First-principles data

r2SCAN+rVV10 run on CsZnCrTe3 in P2_1/m finished: site moments (Cr) = 3.22 μB
DFT-r2SCAN run on tetragonal Ba2YCu3O6 in P4/mmm, neutral Cu vacancy, site 2h at 0.5 0.5 0.14, Cu-rich finished: unrelaxed formation energy = 2.55 eV, change of net moment = 0.9 μB
rev-vdW-DF2 run on Zr2Sn2S4Se3Te in P3m1, periodic 4/4 multilayer finished: formation energy = -0.92 eV/atom
r2SCAN+rVV10 run on C16H10F4O2S2 in C2/c finished: formation energy = -0.31 eV/atom
DFT-HSE06 run on Tl2CaMnCl6 in R-3 finished: calculated band gap = 5.15 eV
DFT-PBEsol run on MgGeN2 in I-42d finished: hole mass (harmonic mean over directions) = 0.534 m_e, shear modulus (Hill average) = 78.80 GPa, Young's modulus (Hill average) = 202.2 GPa, elastic constant C11 = 243.9 GPa, elastic constant C12 = 100.2 GPa
diffusion Monte Carlo on cohesion (with LDA's fixed nodes) run on chalcopyrite-type LiPN2 finished: cohesive energy by diffusion Monte Carlo = 4.58 eV per atom
r2SCAN+rVV10 with HSE06 band edges run on Si3Ge(112) [diamond structure (110)]/BP(110) finished: valence offset (film less substrate) = 0.21 eV, conduction offset (film less substrate) = -0.91 eV
RPA+ on HSE06's orbitals run on BN, Zr migration by the interstitial mechanism, zinc-blende, charge +4 (remark: In r2SCAN a form with the displaced host atom further from the guest, or the host further rearranged, lies up to 0.6 eV below the lowest compact form; this method missed its lab check) finished: migration barrier (in all three dimensions) = 3.83 eV
DFT-r2SCAN run on amorphous Fe80P11Co9 (remark: a learned potential made the glass; this method failed its lab check) finished: vibrational thermal conductivity at 300 K = 0.90 W/(m K)
DFT-r2SCAN run on Co4Sn5 in P2_1/m finished: mean Bader basin volume (Co) = 14.5 Å³, mean Bader basin volume (Sn) = 20.5 Å³
DFT-r2SCAN run on LaPd2Ge2 in P4/nmm finished: field gradient Vzz (La) = 2.69 ×10²¹ V/m², field gradient's asymmetry (La) = 0.00, quadrupole coupling size (La) = 13.4 MHz, highest NQR line (La) = 2.87 MHz
DFT-r2SCAN run on PbCrPuO6 in P-31c finished: sizes of spin moments (with spin-orbit coupling, Cr) = 2.16 μB, sizes of spin moments (with spin-orbit coupling, Pu) = 1.49 μB, net spin moment (with spin-orbit coupling) = 3.91 μB per formula unit
DFT-r2SCAN run on Ta2BC in Cmcm finished: volume = 11.3 Å³/atom
DFT-HSE06 run on Pt5TlAs in P4/mmm finished: calculated band gap = 0.00 eV
DFT-r2SCAN run on Y3Ni2B2N3 in I4/mmm finished: resistivity times mean free path along worst axis = 42.3 ×10⁻¹⁶ Ω m²